Calculated properties

MEAM (force field) run on B2 NiMn (No. 221) finished: cell volume V (2 atoms) = 23.43 Å³